Simulation summary

r2SCAN run on CuAu-ordered Ga2AsP, P 2p core level, reference: CoP, in space group 62 finished: binding energy EB (E_VBM = 0) = 128.15 eV, core-electron binding energy shift (ΔCEBE) = -1.35 eV, initial-state BE shift = -1.76 eV, screening contribution to the core-level shift = 0.41 eV
r2SCAN run on TiVCu4Zn2 [P4/mmm] finished: atomic volume = 12.9 A^3/atom